First-principles data

Mg7Pt2Au2 (#44) was studied in DFT-r2SCAN, where its compression modulus equals 77 GPa.

Within DFT-PBEsol, Zr6Fe7 (#166) is found to have a compression modulus of 138 GPa.